{"formula": "β-GaS", "sg": "P63/mmc", "xc": "r2SCAN+rVV10", "field gradient Vzz (Ga) [×10²¹ V/m²]": -8.45, "field gradient's asymmetry (Ga)": 0.00, "quadrupole coupling size (Ga) [MHz]": 35.0, "highest NQR line (Ga) [MHz]": 17.5, "field gradient Vzz (S) [×10²¹ V/m²]": -5.72, "field gradient's asymmetry (S)": 0.00}
{"formula": "orthorhombic Al2CoHf", "sg": "Cmcm", "xc": "r²SCAN", "states at the Fermi level [per eV per atom]": 0.45}
{"formula": "trigonal SiB2CS2", "sg": "P3m1", "xc": "r2SCAN+rVV10", "volume [Å³ per atom]": 12.7}
{"formula": "tetragonal CdAs2", "sg": "P41212", "xc": "HSE06", "volume [Å³ per atom]": 27.6}
{"formula": "monoclinic NbCrO4", "sg": "C2/m", "xc": "r²SCAN", "energy of formation [eV per atom]": -2.72}
{"formula": "hexagonal Ga2Cu2HfY", "sg": "P-6m2", "xc": "r²SCAN", "energy of formation [eV per atom]": -0.52}
{"formula": "tetragonal NiFe3", "sg": "I4/mmm", "xc": "r²SCAN", "states at the Fermi level [per eV per atom]": 0.51}
{"formula": "trigonal Al3CuNi2", "sg": "P3m1", "case": "lattice parameters set to Ni2AgAl3 values", "xc": "PBEsol", "density of states within about 0.2 eV of the Fermi level [states/eV per atom]": 0.480, "shear modulus (Hill average) [GPa]": 41.05, "Young's modulus (Hill average) [GPa]": 107.5, "elastic constant C11 [GPa]": 139.3, "elastic constant C12 [GPa]": 79.40, "elastic constant C13 [GPa]": 50.35}
{"formula": "rhombohedral BaAl2O7B2", "sg": "R32", "case": "barium vacancy defect, in the growth limit that most favours this defect", "xc": "r2SCAN with HSE06 band edges", "remark": "further charges may be stable", "formation energy with Fermi level at valence band top (charge -1) [eV]": 5.92, "formation energy with Fermi level at valence band top (charge -2) [eV]": 8.36}
{"formula": "BaLa2MnO6", "sg": "F-43m", "xc": "r2SCAN+U", "net moment [μB per atom]": 0.00}
{"formula": "monoclinic U2AgCs2S6", "sg": "C2/m", "xc": "r2SCAN+rVV10", "electron density of states mass [m_e]": 5.5, "effective density of conduction states at 300 K [per cm³]": 3.2e+20, "distance to the next conduction band of its spin [eV]": 0.00, "distance to the conduction bottom of the other spin [eV]": 0.95, "hole mass [m_e]": 1.1, "hole density of states mass [m_e]": 1.6}
{"formula": "hexagonal Ga3NiRh2Hf3", "sg": "P-62m", "xc": "PET-OMat-S (machine-learned potential)", "elastic constant C44 [GPa]": 92.42, "Poisson's ratio (Hill average)": 0.311, "longitudinal speed of sound in a polycrystal [km/s]": 4.512, "transverse speed of sound in a polycrystal [km/s]": 2.364, "elastic Debye temperature [K]": 309.8}